monoclinic TaW$_3$S$_5$Se$_3$ in Cm, under biaxial strain of +2% in the (100) plane by r2SCAN+D3(BJ) -> longest S–X distance (X = first-shell neighbor) 2.472 Å, lattice strain Δd/d$_0$ of the (100) planes -0.625 %